Simulation summary

r²SCAN+U run on Y3VO6 (space group Cmc21) finished: volume = 13.2 Å³/atom
r²SCAN+U run on rhombohedral Li₄Cu₃MnO₈ (space group R3̄m) finished: plasma frequency = 1.73 eV, rms Fermi velocity = 1.97 ×10⁵ m/s, resistivity times mean free path = 33.2 ×10⁻¹⁶ Ω m², lowest plasma frequency = 0.12 eV, highest plasma frequency = 2.12 eV, resistivity times mean free path along best axis = 22.2 ×10⁻¹⁶ Ω m²